BeBa2N2 (I4/mmm, no. 139) / MACE-MPA-0 (machine-learned potential) / volume of the conventional unit cell 205.4 Å³ / number of formula units Z 2
Al3Ag2Sr (P6/mmm, no. 191) / HSE12 / volume of the conventional unit cell 122.2 Å³ / number of atoms in the cell 6 / volume per atom 20.36 Å³
wurtzite CdS (P63mc, no. 186) / Stillinger-Weber (force field) / volume of the conventional unit cell (Z = 2) 99.33 Å³ / volume per atom 24.83 Å³
CuTaTe2 (P21/m, no. 11) / PET-OMat-S (machine-learned potential) / volume of the conventional unit cell (8 atoms) 180.4 Å³ / volume per atom 22.55 Å³
Zn4Mg3O7 (R3m, no. 160) / SevenNet-l3i5 (machine-learned potential) / volume of the conventional unit cell (hexagonal axes, Z = 3) 518.6 Å³ / volume per atom 12.35 Å³
Sr4Ni4Sn2Si3Ge3 (Cm) / r2SCAN / volume of the conventional unit cell 648.3 Å³ / number of formula units Z 2
In6Sb3Te2Se (C2/m) / PBEsol / volume of the conventional unit cell 657.6 Å³ / number of formula units Z 2
BiZrBaNaO6 (I-4m2, no. 119) / MACE-MPA-0 (machine-learned potential) / volume of the conventional unit cell 301.3 Å³ / number of formula units Z 2 / volume per atom 15.07 Å³
Zn3CdSeSTe2 (Cm, no. 8) / r2SCAN+SOC / volume of the conventional unit cell 418.8 Å³ / number of atoms in the cell 16 / volume per atom 26.17 Å³
AgSO4 (I-4) / PBEsol / volume of the conventional unit cell (Z = 2) 165.2 Å³
NbSiC2 (P-4m2, no. 115) / SevenNet-l3i5 (machine-learned potential) / volume of the conventional unit cell 49.48 Å³ / number of atoms in the cell 4
alpha-As2Te3 (C2/m, no. 12) / optB86b-vdW / volume of the conventional unit cell (Z = 4) 571.8 Å³